According to MACE-MPA-0 (machine-learned potential), orthorhombic SrPbHf$_2$S$_6$ (space group Amm2) has a cell volume (20 atoms) of 476.2 Å³.
At the PET-MAD-S 1.6 (machine-learned potential) level, trigonal In$_3$Al$_2$GaSb$_6$ (space group P31m) shows a unit-cell volume (Z = 1) of 385.1 Å³ and a volume per atom of 32.09 Å³.
At the HSE06+D3 level, orthorhombic TlIn$_3$O$_3$(OH)$_5$F (space group Pmn2$_1$) shows a cell volume (Z = 2) of 367.2 Å³ and a volume per atom of 10.20 Å³.
At the r2SCAN level, orthorhombic WRe (space group Cmme) shows a volume of the unit cell (Z = 4) of 122.8 Å³ and a volume per atom of 15.35 Å³.
At the r2SCAN level, orthorhombic ZrTaAl (space group Imma) shows a unit cell volume of 230.2 Å³, a number of atoms in the cell of 12 and a volume per atom of 19.18 Å³.
At the HSE06 level, MoW5Si2 (space group P-4m2) shows a unit cell volume (8 atoms) of 117.4 Å³.
According to r2SCAN, hexagonal MgPo (magnesium polonide) (space group P6$_3$mc) has a cell volume of 147.6 Å³ and a number of atoms in the cell of 4.
At the WC level, trigonal W$_3$MoAl$_2$C$_2$ (space group P3m1) shows a unit-cell volume of 104.9 Å³ and a number of formula units Z of 1.
At the r2SCAN level, rhombohedral CaZrN$_2$ (space group R$\bar{3}$m) shows a cell volume V (hexagonal axes) of 159.4 Å³ and a number of atoms in the cell of 12.
According to PET-OMat-S+D3(BJ) (machine-learned potential), In2Ga3P4As (space group Imm2) has a unit cell volume of 454.0 Å³ and a number of atoms in the cell of 20.
According to r2SCAN, orthorhombic Sc$_6$Mg$_5$Sn (space group Cmmm) has a cell volume V (Z = 2) of 548.2 Å³.
At the PBEsol level, trigonal FeMnCo$_2$Pt$_8$ (space group P$\bar{3}$1m) shows a unit cell volume (12 atoms) of 168.3 Å³ and a volume per atom of 14.03 Å³.
According to LDA, In2SeS (space group Pmn21) has a cell volume of 189.3 Å³ and a number of formula units Z of 2.
At the BEEF-vdW level, orthorhombic SrCu$_2$O$_3$ (space group Cmmm) shows a unit cell volume of 167.8 Å³, a number of atoms in the cell of 12 and a volume per atom of 13.99 Å³.
At the r2SCAN level, CsK2 (space group P63/mmc) shows a unit cell volume (12 atoms) of 1111 Å³.
At the r2SCAN level, tetragonal HoAgSe$_2$ (space group I4$_1$md) shows a unit cell volume (16 atoms) of 390.7 Å³.